Simulation summary

orthorhombic Li2BeS2 (Ibam); mBEEF; cell volume V: 287.7 Å³; number of formula units Z: 4
Tl2NiSnO6 (C2); r2SCAN+U; unit cell volume (20 atoms): 244.8 Å³
chalcopyrite silver indium selenide; optB88-vdW; unit-cell volume (16 atoms): 459.4 Å³
hexagonal ScZn2 (P63/mmc); HSE06 hybrid DFT; unit cell volume (12 atoms): 205.2 Å³; volume per atom: 17.10 Å³
cubic RbPbBr3 (Pm-3m); PET-OMAD-S (machine-learned potential); cell volume V: 201.5 Å³; number of formula units Z: 1
tetragonal Ni6Ga4AlIn (I4/mmm); DFT (PBEsol); conventional cell volume (Z = 2): 297.1 Å³
tetragonal TiSi5O12 (I-4); r2SCAN meta-GGA; unit-cell volume: 712.4 Å³; number of formula units Z: 2
Tl2O (R-3m); vdW-DF3-opt2; volume of the conventional unit cell (hexagonal axes): 418.7 Å³; number of formula units Z: 6
umangite (Cu3Se2); PET-OMat-S (machine-learned potential); conventional cell volume: 176.6 Å³; number of formula units Z: 2
Cd4MgSe2Te3 (Imm2); PET-OMAD-S (machine-learned potential); unit-cell volume (20 atoms): 630.2 Å³; volume per atom: 31.51 Å³
hexagonal LaCo4Ni (P-6m2); r2SCAN meta-GGA; conventional cell volume (Z = 1): 87.06 Å³
tetragonal CsLiHgTe2 (I-4m2); DFT-LDA; conventional cell volume: 308.5 Å³; number of formula units Z: 2
rock-salt ScSe (Fm-3m); TPSS; conventional cell volume (8 atoms): 163.4 Å³; volume per atom: 20.43 Å³
tetragonal SrTi3O6 (P4/mmm); MACE-MPA-0 (machine-learned potential); cell volume V (10 atoms): 119.2 Å³; volume per atom: 11.92 Å³
monoclinic chromium tetraphosphide (CrP4) (C2/c); r2SCAN0; unit-cell volume: 317.6 Å³; number of formula units Z: 4
villiaumite (sodium fluoride); DFT-LDA; cell volume: 91.90 Å³; number of formula units Z: 4; volume per atom: 11.49 Å³
CsPbI3 (Pm-3m); DFT (PBE); conventional cell volume: 259.9 Å³; number of formula units Z: 1; volume per atom: 51.98 Å³
tetragonal Fe2CoAlC (P4/mmm); HSE06 hybrid DFT (remark: doubtful); volume of the conventional unit cell: 55.72 Å³; number of atoms in the cell: 5; volume per atom: 11.14 Å³
tetragonal TiFe2Zn (P4/mmm); r2SCAN+rVV10 (remark: doubtful); volume of the conventional unit cell (4 atoms): 52.03 Å³
W2MoS4Te2 (Cm); rev-vdW-DF2; unit cell volume (18 atoms): 366.8 Å³; volume per atom: 20.38 Å³
tetragonal Hf3ZrCN2 (I4mm); r2SCAN+rVV10; volume of the conventional unit cell: 190.6 Å³; number of atoms in the cell: 14
monoclinic ordered Cs1.5K0.5AuBi (Pm); r2SCAN meta-GGA; unit cell volume: 339.9 Å³; number of atoms in the cell: 8; volume per atom: 42.48 Å³
monoclinic Cu2HgSiSe2S2 (C2); r2SCAN+rVV10; unit cell volume (16 atoms): 328.0 Å³; volume per atom: 20.50 Å³
tetragonal Tl2SCl4Br2 (I4/mmm); PET-OMat-S (machine-learned potential); volume of the conventional unit cell: 527.6 Å³; number of atoms in the cell: 18
hexagonal Si3C (P63mc); HISS; volume of the conventional unit cell: 116.3 Å³; number of atoms in the cell: 8; volume per atom: 14.54 Å³
orthorhombic CBr4N2S3 (Pna21); rVV10; unit cell volume: 948.5 Å³; number of formula units Z: 4; volume per atom: 23.71 Å³
orthorhombic Rb2Ag2HfSe4 (C222); r2SCAN+rVV10; unit cell volume: 527.9 Å³; number of formula units Z: 2
CsCl-type rubidium bromide (Pm-3m); DFT (PBEsol); unit cell volume (2 atoms): 68.17 Å³
rhombohedral Ti3WRu4 (R-3m); SevenNet-0 (machine-learned potential); unit cell volume (hexagonal axes): 355.1 Å³; number of formula units Z: 3; volume per atom: 14.80 Å³
tetragonal GdCu2Si2 (I4/mmm); DFT (PBE); unit-cell volume (Z = 2): 160.5 Å³
tetragonal Hg5TeSe4 (I-4); r2SCAN+rVV10; cell volume: 601.2 Å³; number of formula units Z: 2
monoclinic CoPdCl4 (P21/m); r2SCAN+U; cell volume (Z = 2): 272.8 Å³